Zn3MgS3Se (space group P3m1) by PBEsol => cell volume V 166.4 Å³, number of formula units Z 1, volume per atom 20.80 Å³
GaSF (space group P3m1) by rVV10 => cell volume V 58.97 Å³, number of atoms in the cell 3